{"formula": "Ac2PuO6", "sg": "Pnnm", "xc": "r²SCAN", "volume per atom [A^3/atom]": 20.0}
{"formula": "SrMgZnF6", "sg": "P312", "case": "-1% biaxial strain in the (0001) plane", "xc": "HSE", "strain perpendicular to the (0001) plane [%]": 1.251}
{"formula": "Fr2KYF6", "sg": "Fm-3m", "xc": "r2SCAN shifted to the HSE06 gap", "n(0)": 1.51, "electronic dielectric constant": 2.28, "refractive index at 589 nm": 1.52, "reciprocal dispersive power": 85, "lowest photon energy with direct absorption coefficient α_dir ≥ 1 μm⁻¹ [eV]": 8.44, "calculated blueshift of the absorption onset from the bandgap [eV]": 0.09}
{"formula": "CeOI", "sg": "P4/nmm", "xc": "r2SCAN+rVV10", "magnetic moment per atom [μB per atom]": 0.33}